First-principles data

hexagonal YIr<sub>6</sub>Ge<sub>3</sub>Si(20-21) in P-6m2, terminated by Ge over 2 Ge by r²SCAN => work function 4.7 eV
tetragonal Nb<sub>2</sub>VPd<sub>9</sub> in P4/mmm by r2SCAN + SOC => magneto-crystalline anisotropy energy density K<sub>MCA</sub> 0.31 MJ/m³, E<sub>MCA</sub> 0.36 meV per magnetic atom